r²SCAN predicts that Hf6Al2N (space group Fm-3m) has a Hf 5d partial density of states at the Fermi level per eV per Hf atom of 1.18, an Al 3p partial density of states at the Fermi level per eV per Al atom of 0.19 and a N 2p partial density of states at the Fermi level per eV per N atom of 0.18.
r²SCAN gives Gd3GaO6 (space group Cmc21) a shear modulus of 62 GPa and an elastic modulus (E) of 163 GPa.
r²SCAN gives the (20$\bar{1}$) face of Ca$_{3}$Ga$_{3}$Al (space group C2/m) a surface formation energy of 0.62 J m-2.
PBEsol gives LiTlCl$_{2}$ (space group Cmcm) ((010) plane strained biaxially by -1.5%) a lowest zone-centre optic mode frequency (negative when imaginary) of -26.75 1/cm, a relative permittivity ε$_{r}$ (electronic contribution, averaged over directions) of 3.847 and a n$_{∞}$ (orientational average) of 1.961.
HSE06 predicts that Ta2MnFe7Cd2 (space group Pm) has a theoretical energy gap of 0.00 eV.
r2SCAN+U+rVV10 predicts that Fe(NH$_{3}$)$_{2}$C$_{2}$O$_{4}$ (space group C2/c) has a pressure derivative of the highest mode frequency of 9.9 cm-1/GPa, a mode gamma of the highest-energy phonon of 0.06 and a bulk modulus of 22 GPa.
r²SCAN gives Ni$_{6}$In$_{2}$C (space group P4/mmm) a worst-axis ρ$_{0λ}$ of 16.5 ×10⁻¹⁶ Ω m² and a transport spin polarisation of 35 %.
r2SCAN+rVV10 predicts that La$_{6}$BiTe$_{5}$ (space group C2/m) has a minimum La–Te interatomic distance of 3.24 angstrom and a minimum La–Bi interatomic distance of 3.25 angstrom.
r2SCAN + SOC predicts that Y$_{3}$PO$_{3}$ (space group C2/m) has a Seebeck coefficient S of the undoped material in its most conductive direction at 900 K of 989 μV/K and an intrinsic S at T = 900 K along the principal axis with the second-largest σ of -893 μV/K.
HSE06 gives Sr$_{6}$Br$_{5}$Cl$_{7}$ (space group Amm2) a theoretical minimum direct band gap of 6.13 eV and a theoretical E$_{g}$^SOC of 6.10 eV.
r2SCAN+rVV10 gives the (110) face of V$_{4}$W$_{3}$Mn (space group P4/mmm) (6.4 Å thin film) a work function Φ of 4.97 eV.
r2SCAN + SOC gives InGaSnF$_{6}$ (space group P3m1) a spin splitting of the valence band of 2 meV and a spin-splitting energy ΔE (CB) of 120 meV.